Calculated properties

CuInSb in Fmmm by MACE-MPA-0 (machine-learned potential) => minimum optical phonon frequency ω<sub>min</sub> at the Γ point (imaginary modes negative) 32.66 cm^-1
MnBr2 in P-3m1 by r2SCAN+U+rVV10 => 3d-projected electron count per Mn site in the occupied bands 5.2, normalized first moment of the occupied Mn 3d projected density of states about the VBM -3.28 eV, 4p-projected electron count per Br site in the occupied bands 5.6, normalized first moment of the occupied Br 4p projected density of states about the VBM -2.26 eV
Y<sub>3</sub>ONS<sub>2</sub> in No. 12, point defect V<sub>N</sub>, under the most favorable growth conditions for the defect by r2SCAN with HSE06 band edges (remark: further charges may be stable) => defect formation energy E^f for a mid-gap Fermi level 0.00 eV
amorphous hafnium zirconium lanthanum titanium oxide (Hf<sub>0.31</sub>Zr<sub>0.29</sub>La<sub>0.21</sub>Ti<sub>0.19</sub>O<sub>1.895</sub>) by r2SCAN+rVV10 (remark: a learned potential made the glass) => average Z*(Hf) 5.05 e, average Z*(La) 4.34 e, average Z*(O) -2.56 e, average Z*(Ti) 4.69 e, average Z*(Zr) 5.13 e
CaBiO<sub>2</sub>Cl in No. 63, (010)-oriented surface by r2SCAN+rVV10 => surface ionization potential (IP) 6.4 eV
CrNi in P4/mmm by r2SCAN => real part of the dielectric function at 633 nm 16, optical dielectric constant (imaginary part, 633 nm) 34
hafnium vanadium iodide HfVI<sub>6</sub> in No. 162 by r2SCAN+U+rVV10 => formation enthalpy -0.9 eV/atom
intermetallic YAu<sub>6</sub>Al in No. 12 by r2SCAN => Im ε<sub>inter</sub> at ħω = 3 eV 8.0, Im ε<sub>inter</sub> at ħω = 5 eV 6.3
Li<sub>2</sub>Bi<sub>2</sub>GaO<sub>5</sub>(OH)<sub>5</sub> in No. 1 by r2SCAN+D4 => average volume per atom 10 Å^3/atom
SnS<sub>2</sub> (tin disulfide) in No. 122 by HSE06 with spin-orbit coupling, on the junction's k-mesh => theoretical band gap of the junction material with spin-orbit coupling 2.96 eV
intermetallic PtCu<sub>2</sub>Zn<sub>3</sub> in No. 164 by r2SCAN => platinum 5d density of states at the Fermi energy per eV per platinum atom 0.23, copper 3d density of states at the Fermi energy per eV per copper atom 0.078, zinc 3d density of states at the Fermi energy per eV per zinc atom 0.008
barium magnesium gallium phosphide Ba<sub>2</sub>MgGa<sub>2</sub>P<sub>4</sub> in No. 12, CB electrons by r2SCAN + SOC (remark: The undoped crystal's own electrons and holes change the coefficient by 10 μV/K or more up to 10¹⁸ per cm³ at 600 K and up to 10¹⁹ at 900 K, and the second set's often at heavier doping and lower temperature too. Those values hang on the gap, and on giving electrons and holes the same relaxation time. r2SCAN usually makes a gap too narrow. HSE06 gives these bands a gap of 0.91 eV) => Seebeck coefficient (1e+18 cm⁻³ doping, 600 K) -337 uV/K, Seebeck coefficient (1e+19 cm⁻³ doping, 600 K) -423 uV/K, Seebeck coefficient (1e+20 cm⁻³ doping, 600 K) -236 uV/K, Seebeck coefficient (1e+21 cm⁻³ doping, 600 K) -46 uV/K
NaBeB<sub>3</sub>O<sub>6</sub> in No. 33 by r2SCAN => maximum energy harvesting figure of merit e<sub>31</sub>,f²/ε 9.3 GPa
2H-NbS2 in P63/mmc by r2SCAN+D3(BJ) => density of states within about 0.4 eV of the Fermi energy 0.691 states/eV per atom
sodium vanadium tungsten oxide NaVWO<sub>6</sub> in No. 8 by r2SCAN => spin-orbit-corrected cohesive energy E<sub>coh</sub> 5.77 eV/atom
calcium indium arsenide Ca<sub>3</sub>In<sub>2</sub>As<sub>4</sub> in No. 58 by r2SCAN+rVV10 => Ca phonon band center 163 cm^-1, In phonon band center 120 cm^-1, As phonon band center 147 cm^-1
praseodymium europium copper sulfide PrEuCuS<sub>3</sub> in No. 62 by r2SCAN (remark: 4f levels left out; 4f moments left out) => rate of change of the band gap with pressure -2.4 meV/GPa, theoretical ∂E<sub>g</sub>/∂(ln V) 0.17 eV, theoretical derivative of the smallest direct gap with respect to ln V 0.15 eV, d ln μ/d ln V of the magnetic moment μ 0.05, bulk modulus 71.1 GPa
silver palladium germanide Ag<sub>4</sub>Pd<sub>4</sub>Ge in No. 139 by HSE06 => average volume per atom 16 Å^3/atom
PrNi2Bi2 in P4/nmm by r2SCAN => real part of the dielectric function at 633 nm -1.3, optical dielectric constant (imaginary part, 633 nm) 19
YPtAg in P-1 by r2SCAN => bandgap calculated with spin–orbit coupling (SOC) 0.00 eV
reidite (zirconium silicate), point defect Fe<sub>Si</sub>, 1 of 8 replaced by HSE06 => substitutional energy 5.6 eV
ordered InP<sub>0.5</sub>As<sub>0.5</sub> in No. 164 by TPSS (remark: doubtful: it includes the strain energy of another functional's geometry) => formation enthalpy 0.0 eV/atom
RhSbS in Pca21 by r2SCAN + SOC => SOC-induced valence-band spin splitting 58 meV, magnitude of the conduction-band spin splitting 26 meV
intermetallic V<sub>2</sub>Ni<sub>2</sub>PtPd in No. 25 by HSE06 => average volume per atom 13 Å^3/atom
B2 ScIr in Pm-3m by r2SCAN + SOC (remark: The undoped crystal's own electrons and holes change the coefficient by 10 μV/K or more up to 10²⁰ per cm³ at 300 K, up to 10²¹ at 600 K and up to 10²¹ at 900 K, and the second set's often at heavier doping and lower temperature too. Those values, of which some even have their sign reversed, hang on the overlap, and on giving electrons and holes the same relaxation time. HSE06 gives these bands no gap) => S (undoped, 300 K) 10 uV/K, S (undoped, 600 K) 0 uV/K, S (undoped, 900 K) -13 uV/K
intermetallic ZrPd<sub>2</sub>Cu in No. 59 by r2SCAN => real part of the dielectric function at 633 nm 9.3, optical dielectric constant (imaginary part, 633 nm) 20
wurtz-kesterite Li<sub>2</sub>ZnGeSe<sub>4</sub>, temperature: 300 K by r2SCAN => third- to second-order force ratio F<sub>3</sub>/F<sub>2</sub> in percent at classical thermal displacements 21, percent 4-phonon contribution to τ⁻¹ of heat-carrying phonons 11, percentage of lattice thermal conductivity from wave-like tunnelling 2
cesium vanadium chloride CsVCl<sub>6</sub> in No. 216 by HSE06 => theoretical widest DOS gap near the Fermi level E<sub>F</sub> 2.048 eV, theoretical gap between the highest occupied and lowest unoccupied levels 2.048 eV
CsH<sub>2</sub>PO<sub>4</sub> (cesium dihydrogen phosphate) in No. 4, CB electrons by HSE06 + SOC => highest power factor normalised by the relaxation time at room temperature 2.9 ×10¹⁰ W/(m K² s), highest power factor normalised by the relaxation time at 600 K 8.0 ×10¹⁰ W/(m K² s), highest power factor normalised by the relaxation time at 900 K 14 ×10¹⁰ W/(m K² s)
thallium lanthanum indium chloride TlLaIn<sub>2</sub>Cl<sub>6</sub> in No. 146 by r2SCAN+rVV10 => VB1–VB2 splitting 0.25 eV
Al<sub>2</sub>Ge<sub>2</sub>O<sub>7</sub> in No. 14, (010)-oriented surface, terminated by 2 O, with Al beneath by r2SCAN => outward shift δz of outer O atoms with respect to mid-slab -0.03 Å
calcium manganese oxide Ca<sub>5</sub>MnO<sub>6</sub> in No. 12 by r2SCAN+U => B<sub>0</sub> 122 GPa